Calculated properties

1. intermetallic WPd2Pt (No. 139), ε_biax = +1.5% in the (001) plane: PBEsol+DMFT Sommerfeld coefficient γ 6.072 mJ/(mol K²)
2. intermetallic Ca2YMg3 (No. 123): r2SCAN E_hull 15 meV/atom, cohesive energy (E_coh) 2.32 eV per atom, DOS at the Fermi level 0.76 per eV per atom, Sommerfeld constant without mass enhancement 10.80 mJ/(mol K²), ρ_calc 2.23 g/cc
3. ZnCrIrO6 (zinc chromium iridium oxide) (No. 102): r2SCAN isochoric heat capacity C_V at T = 50 K 18.0 J/(mol K), isochoric heat capacity C_V at T = 100 K 58.5 J/(mol K), isochoric heat capacity C_V at T = 200 K 129.6 J/(mol K), isochoric heat capacity C_V at T = 298 K 168.3 J/(mol K), isochoric heat capacity C_V at T = 600 K 207.0 J/(mol K), isochoric heat capacity C_V at T = 1000 K 217.8 J/(mol K)
4. VTi2SSe5 (No. 156): PBEsol+DMFT Sommerfeld coefficient γ 25.911 mJ/(mol K²)